Computed values

At the r2SCAN+U level, Ca3Mo2O7 (Cc) shows a heat capacity per unit mass at 300 K of 0.569 J g⁻¹ K⁻¹.
According to r2SCAN, zircon-type scandium orthovanadate has a heat capacity per unit mass at 300 K of 0.692 J g⁻¹ K⁻¹.
At the r2SCAN+U level, Ba2CrNbO6 (P63/mmc) shows a heat capacity per unit mass at 300 K of 0.394 J g⁻¹ K⁻¹.